{"compound": "AuNb₃", "space_group": "Cmmm", "method": "r2SCAN meta-GGA", "resistivity times mean free path along worst axis [×10⁻¹⁶ Ω m²]": 15.2}
{"compound": "InTi₂S", "space_group": "R3m", "method": "r2SCAN meta-GGA", "resistivity times mean free path along worst axis [×10⁻¹⁶ Ω m²]": 35.5}